DFT results

| Formula | Symmetry | Theory | Remark | Result |
|---|---|---|---|---|
| ordered AgGaTe0.5Se1.5 | C2 | DFT (PBEsol) | - | unit cell volume (16 atoms) 409.6 Å³; volume per atom 25.60 Å³ |
| spinel Fe2MnO4 | Fd-3m | MACE-MPA-0 (machine-learned potential) | not the ground state | unit cell volume (Z = 8) 661.6 Å³ |
| Lu2TaNbN4O2 | Pm | HSE06 hybrid DFT | - | unit cell volume 127.0 Å³; number of formula units Z 1; volume per atom 12.70 Å³ |
| PbCa3F8 | Pm-3m | r2SCAN meta-GGA | - | unit cell volume (12 atoms) 173.4 Å³ |
| PtAgSb | F-43m | HSE06 hybrid DFT | - | unit cell volume (12 atoms) 250.6 Å³ |
| ordered In0.75Ga0.25Sb0.5As0.5 | Cm | DFT (PBEsol) | - | unit cell volume 475.8 Å³; number of atoms in the cell 16 |
| V3Ba2K2F12 | P3 | r2SCAN+rVV10 | - | unit cell volume (19 atoms) 272.6 Å³ |
| AuPt2Y2Ca | I4mm | DFT-LDA | - | unit cell volume 494.1 Å³; number of formula units Z 4 |
| CaAgAsS4 | I-4 | BEEF-vdW | - | unit cell volume 371.6 Å³; number of atoms in the cell 14 |
| HfLa2MgO6 | R-3 | PET-OMAD-S (machine-learned potential) | - | unit cell volume (hexagonal axes) 396.1 Å³; number of atoms in the cell 30 |
| InCdPdLi | F-43m | r2SCAN meta-GGA | - | unit cell volume 275.8 Å³; number of atoms in the cell 16 |
| ordered In0.25Al0.75N | Cm | r2SCAN meta-GGA | - | unit cell volume (32 atoms) 370.4 Å³ |
| HfSc2O5 | C2/c | r2SCAN meta-GGA | - | unit cell volume (32 atoms) 394.2 Å³ |
| Cr7Mo | I4/mmm | HSE06 hybrid DFT | - | unit cell volume (Z = 2) 187.3 Å³; volume per atom 11.71 Å³ |
| Al6P3SbAs2 | Pm | DFT (PBE) | - | unit cell volume (Z = 1) 277.4 Å³ |
| IrCe | P6_3/mmc | r2SCAN meta-GGA | - | unit cell volume 92.17 Å³; number of formula units Z 2 |